DFT results

KNaTl$_2$I$_4$ in P2/m, #10 by HSE → calculated minimum direct band gap 3.51 eV, calculated SOC-corrected band gap 3.16 eV, calculated minimum direct band gap with spin-orbit coupling 3.16 eV
SmNiZn in P$\bar{6}$2m, #189 by r²SCAN → distance between the nearest nickel and zinc atoms 2.52 Å, distance between the nearest samarium and nickel atoms 2.85 Å